1. zincblende GaAs (F-43m), substitutional zinc on the gallium site adjacent to substitutional magnesium on the gallium site: HSE (remark: shallow levels aren't counted) lowest stable charge -2 e